Computed values

tetragonal F6 K1 Lu1 Tl2 [I4/m] by r2SCAN => in-plane (ab) hole effective mass 9.2 m0, hole effective mass along the c axis 2.1 m0
Fm-3m TbTe(100) on P-3m1 HfS2(0001) by r2SCAN+rVV10 (remark: this method failed a lab check: work of separation) => interface separation energy 1.09 J/m2
Ag2CdCl5 [Cmcm] by r2SCAN+rVV10 => enthalpy of formation -0.88 eV per atom
rhombohedral Cu2 Ni1 Ru1 [R3m], (112̄0) surface, 3.9 Å thick layer by HSE06 => spin polarization around the Fermi energy -12.55 %, largest local magnetic moment (spin contribution) 1.548 Bohr magnetons
cubic Ru1 Sc1 Zn1 Zr1 [F4̄3m] by r2SCAN => Zn 3d PDOS per atom integrated over occupied states 9.9, DOS-weighted average of E − E_F over occupied Zn 3d states -7.45 eV
Hf4Mo2C3As3 [C2/c] by r2SCAN => Hf 5d projected DOS at the Fermi level (states/eV per Hf atom) 0.32, Mo 4d projected DOS at the Fermi level (states/eV per Mo atom) 0.69, C 2p projected DOS at the Fermi level (states/eV per C atom) 0.070, As 4s projected DOS at the Fermi level (states/eV per As atom) 0.009, As 4p projected DOS at the Fermi level (states/eV per As atom) 0.090
tetragonal ordered Ta₀.₇₅Nb₀.₂₅Rh [I4/mmm] by HSE12s => calculated bandgap 0.00 eV
triclinic B6 Ba3 O16 Si2 [P1̄], vacancy on the O sublattice, 2i site, fractional coordinates 0.37, 0.95, 0.2, growth regime where this defect forms most readily by r2SCAN with HSE06 band edges (remark: further charges may be stable) => formation energy at the VBM for charge state +2 -5.16 eV, formation energy at the VBM for charge state +1 -1.29 eV, formation energy at the VBM for charge state 0 1.81 eV
ErYCl3 [C2/m] by r2SCAN+rVV10 (remark: 4f levels left out) => energy above the convex hull 2 meV per atom, theoretical density 4.81 g/cm3
trigonal Li1 Mg7 N7 O1 Sr4 [P3m1] by Meep, on r2SCAN with the gap of HSE06 => wire-grid extinction ratio (ER) at λ = 193 nm 43.1 dB, pass-axis transmittance of the wire grid at 193 nm 28 %
hexagonal Ag1 Au1 Cs6 Se2 [P6̄m2] by TM => mean atomic volume 53.3 A^3/atom
9R-barium metasilicate, temperature: 300, mass of: Si, mass: 72.6 by Boltzmann equation in r2SCAN, with Si's mass set to 72.6 => average lattice thermal conductivity at 300 K (BTE, r2SCAN) with the atomic mass of one element changed 3.29 W/mK, largest eigenvalue of κ_lat (r2SCAN, phonon BTE, T = 300 K, one element's mass altered) 4.05 W/mK, lattice thermal conductivity along the least conductive direction at 300 K (BTE, r2SCAN, one element's atomic mass modified) 2.91 W/mK, ratio of κ_ph along the most conductive direction to that along the least conductive at 300 K with one element assigned a different mass (Boltzmann transport, r²SCAN meta-GGA) 1.39, κ_lat (avg., isotopically pure, 300 K, r2SCAN-BTE, mass of one element modified) 3.30 W/mK, average phonon linewidth-to-frequency ratio at 300 K from the r2SCAN Boltzmann transport equation with the mass of one element modified 4.49 %